Simulation summary

Dy3Pt5Ga6 (Pmmn) / r²SCAN+DMFT at 600 K with a fixed double counting, paramagnetic, with an assumed rate for phonons (remark: with mostly assumed scattering) / DMFT resistivity at 600 K: 48 μΩ·cm / S (DMFT, 600 K): 6.8 μV K⁻¹